DFT results

compound & space group & case & theory & remark & result \\
\hline
In1 N4 Y3 & Pm$\bar{3}$m, #221 & - & r²SCAN & - & density 6.37 g/cm³; cohesive energy 5.66 eV/atom; states at Fermi level 0.005 per eV per atom \\
ordered Lu$_5$BiPtSn$_{3.5}$Ge$_{1.5}$O$_{21}$ & P$\bar{3}$m1, #164 & - & r²SCAN & - & shear modulus 105 GPa; Young's modulus 268 GPa \\
Gd1 Nb1 O4 & P2/c, #13 & temp. 300 K & r²SCAN & - & frequency below which heat is carried (50%) 67 cm-1; frequency below which heat is carried (90%) 262 cm-1 \\
Ag1 Mg2 Y3 & P4/mmm, #123 & - & r²SCAN & - & interband ε2 (0.5 eV) 50; interband ε2 (0.75 eV) 31; interband ε2 (1 eV) 22; interband ε2 (1.25 eV) 19; interband ε2 (1.5 eV) 18; interband ε2 (2 eV) 14 \\
C$_5$H$_4$N$_2$O$_4$Zn & P2$_1$/c, #14 & - & r2SCAN+rVV10 & - & field gradient Vzz (Zn) 8.99 ×10²¹ V/m²; field gradient's asymmetry (Zn) 0.49; quadrupole coupling size (Zn) 26.5 MHz; highest NQR line (Zn) 7.62 MHz \\
Al1 Co2 Pr2 & C2/c, #15 & - & r²SCAN & 4f moments left out & log moment slope with log volume 3.25; hydrostatic bulk modulus 64.4 GPa \\
Ga2PbBr6 & R3 & - & LDA & - & volume 31 Å³/atom \\
CeHfV2O6 & P1 & - & r2SCAN+U shifted to the HSE06 gap & - & refractive index at long wavelengths 2.17; electronic permittivity 4.72; refractive index at 589 nm 2.45; birefringence at long wavelengths 0.119; birefringence at 589 nm 0.498; onset of direct absorption at 1 per μm 2.12 eV \\
Ag8SF6 & R-3 & electrons & r2SCAN with spin–orbit coupling & The undoped crystal's own electrons and holes change the coefficient by 10 μV/K or more up to 10¹⁹ per cm³ at 600 K and up to 10¹⁹ at 900 K, and the second set's often at heavier doping and lower temperature too. Those values hang on the gap, and on giving electrons and holes the same relaxation time. r2SCAN usually makes a gap too narrow. HSE06 gives these bands a gap of 1.08 eV & highest power factor over relaxation time (300 K) 2.4 ×10¹⁰ W/(m K² s); highest power factor over relaxation time (600 K) 6.9 ×10¹⁰ W/(m K² s); highest power factor over relaxation time (900 K) 13 ×10¹⁰ W/(m K² s) \\
Ag6 Ba2 In1 & P$\bar{3}$m1, #164 & - & r²SCAN & metallic, and in good metals electrons carry most of the heat & bulk over shear modulus 3.55; longitudinal sound speed 2.99 km/s; transverse sound speed 1.35 km/s; mean sound speed 1.53 km/s; Debye temperature 156 K; minimum lattice thermal conductivity 0.37 W/(m K) \\
Fe1 Mn1 Sb6 & C2/m, #12 & - & r2SCAN+rVV10 & - & electrons per atom (filled shells, Sb 5p) 3.3; band centre from the Fermi level (filled shells, Sb 5p) -3.10 eV \\
HgZnTe2 & Pna21 & - & r2SCAN shifted to the HSE06 gap with spin–orbit coupling & - & refractive index at 589 nm (along a) 3.31; refractive index at 589 nm (along b) 3.35; refractive index at 589 nm (along c) 3.38 \\
Cs5 F12 Np2 & C2/m, #12 & - & r²SCAN & - & net magnetic moment 0.4 μB/atom \\
MgZr2In & P4/mmm & - & BLYP & doubtful: it includes the strain energy of another functional's geometry & formation energy -0.1 eV/atom \\
F6 Hg2 Mg2 S1 & Fd$\bar{3}$m, #227 & - & r²SCAN & - & energy above hull 0.0 meV/atom; cohesive energy 3.76 eV/atom; density 6.45 g/cm³; formation energy with spin-orbit coupling -2.619 eV/atom \\
Er3 Pr1 S6 & P2$_1$/m, #11 & - & r²SCAN & - & electronic permittivity 6.34; ionic permittivity 9.08; refractive index 2.52; birefringence 0.039; reflectance below the gap 0.186; electronic polarisability 35.6 Å³ per formula unit \\